According to r2SCAN+U, orthorhombic GdMn₂O₅ (T/K = 600) has a median phonon mean free path for heat conduction of 43 nm, a median heat-carrier speed of 3.3 km s⁻¹ and a median relaxation time of heat-carrying phonons of 9.7 ps.

According to r2SCAN, AlCrRhO6 (space group P42nm) (at 300 K) has a median phonon mean free path for heat conduction of 68 nm, a median heat-carrier speed of 4.5 km s⁻¹ and a median relaxation time of heat-carrying phonons of 12 ps.

At the r2SCAN+U level, CoMn₃O₈ (space group P6₃mc) (T/K = 300) shows a median phonon mean free path for heat conduction of 110 nm, a median heat-carrier speed of 4.1 km s⁻¹ and a median relaxation time of heat-carrying phonons of 27 ps.

At the r2SCAN+rVV10 level, WMo₃Se₈ (space group P6̄m2) (T/K = 300) shows a median phonon mean free path for heat conduction of 130 nm, a median heat-carrier speed of 2.7 km s⁻¹ and a median relaxation time of heat-carrying phonons of 38 ps.

According to r2SCAN+rVV10, Gd₃Au₃Bi₄ (space group I4̄3d) (T/K = 600) has a median phonon mean free path for heat conduction of 23 nm, a median heat-carrier speed of 1.6 km s⁻¹ and a median relaxation time of heat-carrying phonons of 15 ps.

At the r2SCAN+U level, BaMn(BO₃)₂ (space group R3̄) (T/K = 300) shows a median phonon mean free path for heat conduction of 37 nm, a median heat-carrier speed of 3.1 km s⁻¹ and a median relaxation time of heat-carrying phonons of 13 ps.

According to r2SCAN+U, CaMg₁₄CoO₁₆ (space group P4/mmm) (T/K = 600) has a median phonon mean free path for heat conduction of 67 nm, a median heat-carrier speed of 5.8 km s⁻¹ and a median relaxation time of heat-carrying phonons of 12 ps.

According to r2SCAN, La5B4N9 (space group Pbcm) (at 600 K) has a median phonon mean free path for heat conduction of 8.5 nm, a median heat-carrier speed of 2.8 km s⁻¹ and a median relaxation time of heat-carrying phonons of 3.0 ps.

According to r2SCAN, Cs₂SnGe₃O₉ (space group P6₃/m) (T/K = 300) has a median phonon mean free path for heat conduction of 24 nm, a median heat-carrier speed of 2.4 km s⁻¹ and a median relaxation time of heat-carrying phonons of 9.1 ps.

According to r2SCAN+rVV10, K₃Ag₃As₂ (space group R3̄m) (T/K = 300) has a median phonon mean free path for heat conduction of 10 nm, a median heat-carrier speed of 1.7 km s⁻¹ and a median relaxation time of heat-carrying phonons of 5.5 ps.

At the r2SCAN level, CaYRh₂Zn (space group Imm2) (T/K = 600) shows a median phonon mean free path for heat conduction of 9.0 nm, a median heat-carrier speed of 2.1 km s⁻¹ and a median relaxation time of heat-carrying phonons of 3.7 ps.

According to r2SCAN, HoMoB₄ (space group Pbam) (T/K = 300) has a median phonon mean free path for heat conduction of 300 nm, a median heat-carrier speed of 4.4 km s⁻¹ and a median relaxation time of heat-carrying phonons of 60 ps.

At the r2SCAN+U level, MgV4O9 (space group P4/n) (at 300 K) shows a median phonon mean free path for heat conduction of 1.5 nm, a median heat-carrier speed of 2.2 km s⁻¹ and a median relaxation time of heat-carrying phonons of 0.72 ps.

At the r2SCAN+U level, Ca₂CrSbO₆ (space group P2₁/c) (T/K = 300) shows a median phonon mean free path for heat conduction of 47 nm, a median heat-carrier speed of 3.9 km s⁻¹ and a median relaxation time of heat-carrying phonons of 11 ps.

According to r2SCAN, orthorhombic molybdenum digermanide (T/K = 600) has a median phonon mean free path for heat conduction of 20 nm, a median heat-carrier speed of 3.2 km s⁻¹ and a median relaxation time of heat-carrying phonons of 6.1 ps.

At the r2SCAN level, Ca₄SiP₄ (space group P4₂/nmc) (T/K = 300) shows a median phonon mean free path for heat conduction of 43 nm, a median heat-carrier speed of 3.6 km s⁻¹ and a median relaxation time of heat-carrying phonons of 9.9 ps.

At the r2SCAN level, cadmium germanium nitride (space group I4̄2d) (T/K = 600) shows a median phonon mean free path for heat conduction of 160 nm, a median heat-carrier speed of 3.3 km s⁻¹ and a median relaxation time of heat-carrying phonons of 35 ps.

According to r2SCAN+U, TiGeMoO6 (space group P-31c) (at 300 K) has a median phonon mean free path for heat conduction of 31 nm, a median heat-carrier speed of 3.9 km s⁻¹ and a median relaxation time of heat-carrying phonons of 6.8 ps.

At the r2SCAN level, magnesium hydrogen selenite (space group P2₁/c) (T/K = 300) shows a median phonon mean free path for heat conduction of 21 nm, a median heat-carrier speed of 2.5 km s⁻¹ and a median relaxation time of heat-carrying phonons of 7.6 ps.

At the r2SCAN level, chalcopyrite silver selenogallate (T/K = 300) shows a median phonon mean free path for heat conduction of 8.7 nm, a median heat-carrier speed of 1.4 km s⁻¹ and a median relaxation time of heat-carrying phonons of 5.4 ps.

According to r2SCAN, RbUO₃Cl (space group P2₁/m) (T/K = 300) has a median phonon mean free path for heat conduction of 2.9 nm, a median heat-carrier speed of 1.8 km s⁻¹ and a median relaxation time of heat-carrying phonons of 1.8 ps.

At the r2SCAN+rVV10 level, BaSrCa₂Te₄ (space group P2/m) (T/K = 300) shows a median phonon mean free path for heat conduction of 34 nm, a median heat-carrier speed of 1.8 km s⁻¹ and a median relaxation time of heat-carrying phonons of 17 ps.

At the r2SCAN level, Ba3InCl3F6 (space group P63/m) (at 300 K) shows a median phonon mean free path for heat conduction of 23 nm, a median heat-carrier speed of 2.1 km s⁻¹ and a median relaxation time of heat-carrying phonons of 9.5 ps.

At the r2SCAN level, 8H-carborundum (space group P6₃mc) (T/K = 600) shows a median phonon mean free path for heat conduction of 110 nm, a median heat-carrier speed of 6.8 km s⁻¹ and a median relaxation time of heat-carrying phonons of 18 ps.

At the r2SCAN+rVV10 level, Hg₂GeSiAs₄ (space group I4̄) (T/K = 600) shows a median phonon mean free path for heat conduction of 4.5 nm, a median heat-carrier speed of 1.6 km s⁻¹ and a median relaxation time of heat-carrying phonons of 3.0 ps.

According to r2SCAN, Zn₃BeSe₄ (space group I4̄2m) (T/K = 600) has a median phonon mean free path for heat conduction of 73 nm, a median heat-carrier speed of 2.3 km s⁻¹ and a median relaxation time of heat-carrying phonons of 25 ps.

At the r2SCAN level, Ca₂Cu₂HfS₅ (space group C2/m) (T/K = 300) shows a median phonon mean free path for heat conduction of 15 nm, a median heat-carrier speed of 2.3 km s⁻¹ and a median relaxation time of heat-carrying phonons of 6.4 ps.

At the r2SCAN level, La₂MgPdO₆ (space group P2₁/c) (T/K = 300) shows a median phonon mean free path for heat conduction of 56 nm, a median heat-carrier speed of 3.0 km s⁻¹ and a median relaxation time of heat-carrying phonons of 17 ps.

At the r2SCAN+U level, Sc₂VMoO₆ (space group R3) (T/K = 300) shows a median phonon mean free path for heat conduction of 61 nm, a median heat-carrier speed of 3.8 km s⁻¹ and a median relaxation time of heat-carrying phonons of 12 ps.

According to r2SCAN, Al₂(Se₂O₅)(SeO₃)₂ (space group Pc) (T/K = 600) has a median phonon mean free path for heat conduction of 29 nm, a median heat-carrier speed of 2.8 km s⁻¹ and a median relaxation time of heat-carrying phonons of 8.0 ps.

According to r2SCAN, La₄SiO₈ (space group Pnma) (T/K = 300) has a median phonon mean free path for heat conduction of 13 nm, a median heat-carrier speed of 2.3 km s⁻¹ and a median relaxation time of heat-carrying phonons of 4.9 ps.

At the r2SCAN level, YZnAsO (space group P4/nmm) (T/K = 600) shows a median phonon mean free path for heat conduction of 5.8 nm, a median heat-carrier speed of 2.6 km s⁻¹ and a median relaxation time of heat-carrying phonons of 2.7 ps.